Calculations on BaZnBiSb (space group I4/mmm) with DFT-r2SCAN yield a total spin moment per formula unit of 0.00 μB. Calculations on LaCu2BS4 (space group P3_121) with DFT-r2SCAN yield a total spin moment per formula unit of 0.00 μB. With DFT-r2SCAN, we obtain for A15 Nb3Ga a total spin moment per formula unit of 0.00 μB. With r²SCAN+rVV10, we obtain for ScZr2N3I2 (space group R3m) a total spin moment per formula unit of 0.00 μB. With r²SCAN+rVV10, we obtain for lithium nitrate (space group R-3c) a total spin moment per formula unit of 0.00 μB. Calculations on Ni3Pt (space group Pmm2) with DFT-r2SCAN yield a total spin moment per formula unit of 2.70 μB. With DFT-r2SCAN, we obtain for lithium calcium silicate (space group I-42m) a total spin moment per formula unit of 0.00 μB. Calculations on PbHfO3 (space group R3c) with DFT-r2SCAN yield a total spin moment per formula unit of 0.00 μB. With AM05, we obtain for B2 ScIr (space group Pm-3m) a total spin moment per formula unit of 0.00 μB. Calculations on rutile-type vanadium(II) fluoride with r²SCAN0 (remark: other calculations of this phase find no net moment) yield a total spin moment per formula unit of 3.0 μB. With DFT-PBEsol, we obtain for Cd3Pt6CoNi2 (space group C2/m) (remark: another spin order may be lower) a total spin moment per formula unit of 4.18 μB. With DFT-r2SCAN, we obtain for LiTi2V2O6 (space group R-3) (remark: the magnetic order is undecided) a total spin moment per formula unit of 0.00 μB. With DFT-r2SCAN, we obtain for Li3Sr2CrN4 (space group C2/c) a total spin moment per formula unit of 0.00 μB. With DFT-r2SCAN, we obtain for Be(BF4)F (space group P212121) a total spin moment per formula unit of 0.00 μB. Calculations on CrAg5 (space group Cmmm) with DFT-PBEsol (remark: another spin order may be lower) yield a total spin moment per formula unit of 4.31 μB. Calculations on Sc2N (space group R-3m) with DFT-r2SCAN yield a total spin moment per formula unit of 0.11 μB. Calculations on copper(I) phosphate (space group P-3m1) with DFT-r2SCAN yield a total spin moment per formula unit of 0.00 μB. Calculations on KLi6RhO6 (space group R-3m) with DFT-r2SCAN yield a total spin moment per formula unit of 2.00 μB. Calculations on gold(I) iodide (space group P4/nmm) with HSE06+D3 yield a total spin moment per formula unit of 0.00 μB. With DFT-r2SCAN, we obtain for CuAlSi2As4 (space group I-42m) a total spin moment per formula unit of 0.00 μB. With DFT-PBE, we obtain for potassium triiodide (space group P-1) a total spin moment per formula unit of 0.00 μB. With DFT-r2SCAN, we obtain for Ni3Cd (space group I4/mmm) (remark: another spin order may be lower) a total spin moment per formula unit of 1.31 μB. Calculations on MgRu4Sn3 (space group Im-3m) with DFT-r2SCAN yield a total spin moment per formula unit of 0.00 μB. Calculations on Hf4Mn (space group I4/m) with DFT-r2SCAN yield a total spin moment per formula unit of 0.00 μB.